| Compound | Space group | Theory | Result |
|---|---|---|---|
| tetragonal Dy2Pd2Cd | P4/mbm | r2SCAN | electrons per atom (filled shells, Dy 5d) 2.1; band centre from the Fermi level (filled shells, Dy 5d) -2.39 eV; electrons per atom (filled shells, Pd 4d) 9.3; band centre from the Fermi level (filled shells, Pd 4d) -3.49 eV; electrons per atom (filled shells, Cd 4d) 9.9; band centre from the Fermi level (filled shells, Cd 4d) -8.90 eV |
| rhombohedral Gd3BiRu4O14 | R-3m | r2SCAN | nearest neighbours (Ru–O) 2.00 Å; nearest neighbours (Gd–O) 2.21 Å; nearest neighbours (Bi–O) 2.26 Å |